DFT results

At the r2SCAN + spin-orbit coupling level, conduction electrons in AgBS2 (I-42d, no. 122) shows a Seebeck coefficient at 600 K and a carrier concentration of 1e+18 cm⁻³ of -461 uV/K, a Seebeck coefficient at 600 K and a carrier concentration of 1e+19 cm⁻³ of -267 uV/K and a Seebeck coefficient at 600 K and a carrier concentration of 1e+20 cm⁻³ of -105 uV/K. According to r2SCAN with HSE06 band edges, a native zinc interstitial (Zn_i) in ZnMgO2 (P3m1, no. 156) (Δμ at the growth limit of lowest defect ΔHf) (remark: further charges may be stable) has a formation energy (charge +2, Fermi level at VBM) of -1.77 eV and a formation energy (charge +1, Fermi level at VBM) of 1.46 eV. According to r2SCAN+rVV10, the 121Sb Mössbauer spectrum of AgSbH2Cl8 (C2/m) has a Sb Mössbauer isomer shift with respect to InSb of 4.41 mm/s, a quadrupolar coupling constant at the Sb nucleus of 1.86 mm/s, a principal EFG component Vzz at the Sb site of -4.24 ×10²¹ V/m² and a (Vxx − Vyy)/Vzz at the Sb site of 0.17. At the HSE06 level, Cs2NaZnF6 (Fm-3m) (at 4 GPa) shows a min. optical phonon freq. at Γ (imag. as negative) of -271.3 cm⁻¹.